1. Rb2SnTeO6 (P-31c): r2SCAN+rVV10 total magnetic moment 0.00 μB per formula unit
2. tetragonal Hf$_5$Pb$_2$C$_3$ (I4/mmm, #139): r²SCAN magnetic moment 0.00 μB per formula unit
3. Na2Lu2B2TeO10 (P21/c): r²SCAN magnetic moment 0.00 μB/formula unit
4. YZn3AlTi3O12 (R-3): r²SCAN net magnetic moment 0.00 μB per formula unit
5. orthorhombic SrThO$_3$ (Pnma, #62): r²SCAN total spin moment 0.00 μB per formula unit
6. orthorhombic Lu$_3$AlO$_6$ (Cmc2$_1$, #36): r²SCAN magnetic moment per formula unit 0.00 μB
7. Sc4IrCoAu2 (R-3m): GGA-PBEsol magnetic moment 0.47 μB/formula unit
8. monoclinic Hg$_2$CrO$_5$ (P2$_1$/c, #14): r2SCAN+U total magnetic moment 0.00 μB/formula unit
9. BaZnSi3P4 (P21/m): vdW-DF-cx magnetic moment 0.00 μB per formula unit
10. tetragonal Sc$_4$FeRu (P4/mmm, #123): r²SCAN magnetic moment 0.00 μB per formula unit
11. CsLiCd3Te4 (Cm): r²SCAN total spin moment 0.00 μB/formula unit
12. rhombohedral Ba$_4$ZrOs$_3$O$_{12}$ (R$\bar{3}$m, #166): r²SCAN total magnetic moment 0.00 μB per formula unit
13. BeCo (Pm-3m): GGA-PBE magnetic moment per formula unit 0.37 μB
14. monoclinic Tl$_2$CoBr$_2$F$_2$ (C2/m, #12): r2SCAN+U+rVV10 net moment per formula unit 0.00 μB
15. Sr5Ta4O15 (P-3c1): r²SCAN total spin moment per formula unit 0.00 μB
16. monoclinic CrMoAl$_8$ (C2/m, #12): GGA-PBEsol (remark: another spin order may be lower) magnetic moment per formula unit 0.66 μB
17. Ba3NF3 (P21/m): r²SCAN magnetic moment 0.00 μB/formula unit
18. Hf2N2Se (Immm): r2SCAN+rVV10 total magnetic moment 0.00 μB per formula unit
19. CsCrSe2 (R3m): HSE (remark: another spin order may be lower) magnetic moment 3.0 μB/formula unit
20. VMoF8 (P21): r2SCAN+U+rVV10 (remark: the magnetic order is undecided) net moment 3.0 μB/formula unit
21. monoclinic KHf$_2$S$_4$ (P2/m, #10): r2SCAN+rVV10 magnetic moment per formula unit 0.00 μB
22. tetragonal TiTaH$_4$ (I4$_1$/amd, #141): r²SCAN total spin moment 0.00 μB/formula unit
23. ErNi4P2 (P42/mnm): r²SCAN (remark: 4f moments left out) total magnetic moment per formula unit 0.00 μB
24. monoclinic MnHP$_2$O$_7$ (P2$_1$/c, #14): r2SCAN+U magnetic moment per formula unit 0.00 μB